Computed values

CoCuSn2 (space group P-3m1) by vdW-DF -> enthalpy of formation 0.14 eV atom⁻¹
amorphous 55HfO2-18.7Nb2O5-20ZrO2-6.2Ta2O5 (mol%) by r2SCAN meta-GGA (remark: a learned potential made the glass) -> static relative permittivity 20.935